## arsenopyrite-type FeAsTe
HSE06 hybrid DFT results
minimum atomic pair distance r$_{min}$: 2.307 Å

## Ba$_{4}$PtP in C2/c
r2SCAN meta-GGA results
minimum atomic pair distance r$_{min}$: 3.102 Å

## CdAl$_{4}$Sb$_{4}$S in R3m
HSE06 hybrid DFT results
minimum atomic pair distance r$_{min}$: 2.274 Å